When Co₂TaAl [P4/mmm] is calculated with DFT-r2SCAN, the conventional cell volume is 52.52 Å³ and the number of atoms in the cell is 4.

When In₃PAsSb [Cm] is calculated with DFT-r2SCAN, the conventional cell volume (Z = 4) is 713.1 Å³.

We ran DFT-r2SCAN on KTlH4 [I41/a] and found that its conventional cell volume (24 atoms) is 412.8 Å³.

We ran r²SCAN+rVV10 on HfICl [C2/m] and found that its conventional cell volume (Z = 4) is 315.7 Å³.